Calculated properties

When Hf2 O6 Rb1 Y1 [P2_1/m] is calculated with HSE, the calculated bandgap is 5.86 eV.
We ran r2SCAN+rVV10 on Hg2 In4 Rb1 [Cmmm] and found that its formation energy from the elements is -0.16 eV per atom.